With DFT-r2SCAN, we obtain for cubic Zn4NbZr [F-43m] a stiffness matrix element C11 of 240 GPa, a stiffness matrix element C12 of 77.2 GPa and a stiffness matrix element C44 of 73.2 GPa.
Calculations on BaSc2O4 [C2/c] with DFT-r2SCAN yield a stiffness matrix element C44 of 36.8 GPa, a stiffness matrix element C55 of 62.0 GPa, a stiffness matrix element C66 of 84.3 GPa, a stiffness matrix element C15 of -4.8 GPa, a stiffness matrix element C25 of -4.1 GPa and a stiffness matrix element C35 of -1.4 GPa.
With DFT-r2SCAN, we obtain for monoclinic NbBa2F8 [Cm] a stiffness matrix element C11 of 96.0 GPa, a stiffness matrix element C12 of 45.3 GPa, a stiffness matrix element C13 of 42.0 GPa, a stiffness matrix element C22 of 54.6 GPa, a stiffness matrix element C23 of 42.0 GPa and a stiffness matrix element C33 of 128 GPa.
Calculations on orthorhombic Ni3CoFe [Cmcm] with DFT-r2SCAN yield a stiffness matrix element C11 of 313 GPa, a stiffness matrix element C12 of 163 GPa, a stiffness matrix element C13 of 163 GPa, a stiffness matrix element C22 of 277 GPa, a stiffness matrix element C23 of 198 GPa and a stiffness matrix element C33 of 274 GPa.
Calculations on monoclinic SnLi2Se3 [Cc] with r2SCAN+rVV10 yield a stiffness matrix element C11 of 45.1 GPa, a stiffness matrix element C12 of 22.0 GPa, a stiffness matrix element C13 of 21.5 GPa, a stiffness matrix element C22 of 43.7 GPa, a stiffness matrix element C23 of 20.2 GPa and a stiffness matrix element C33 of 56.5 GPa.
With DFT-r2SCAN, we obtain for cubic Al2HgS4 [Fd-3m] a stiffness matrix element C11 of 111 GPa, a stiffness matrix element C12 of 76.7 GPa and a stiffness matrix element C44 of 56.6 GPa.
With DFT-r2SCAN, we obtain for triclinic CuRb4Si2O7 [P-1] a stiffness matrix element C24 of 14.6 GPa, a stiffness matrix element C25 of 5.2 GPa, a stiffness matrix element C26 of 8.0 GPa, a stiffness matrix element C34 of 12.2 GPa, a stiffness matrix element C35 of 0.8 GPa and a stiffness matrix element C36 of 2.2 GPa.
Calculations on orthorhombic ordered SrSn0.25Si0.75 [Pmm2] with DFT-r2SCAN yield a stiffness matrix element C44 of 27.7 GPa, a stiffness matrix element C55 of 26.7 GPa and a stiffness matrix element C66 of 44.5 GPa.